{"formula": "LiCu2Si3P3S3", "sg": "P31m", "case": "(10-10) slab", "xc": "r2SCAN", "surface formation energy [J/m^2]": 0.6}
{"formula": "BaIn2Ga2", "sg": "I4/mmm", "xc": "r2SCAN", "average Bader volume of Ba [Å3]": 28.8, "average Bader volume of In [Å3]": 28.1, "average Bader volume of Ga [Å3]": 24.3}
{"formula": "Ca3Al2(SeO3)6", "sg": "R-3c", "xc": "r2SCAN", "Ca phonon band center [cm⁻¹]": 197, "Al phonon band center [cm⁻¹]": 399, "Se phonon band center [cm⁻¹]": 263, "O phonon band center [cm⁻¹]": 453}
{"formula": "La2IrZnC", "sg": "P4/mmm", "xc": "r2SCAN", "σ_abs/V for a small spherical nanoparticle in water at λ = 400–700 nm [μm²/μm³]": 25, "σ_abs/V for a small spherical nanoparticle in water at λ = 700–1350 nm [μm²/μm³]": 6.3}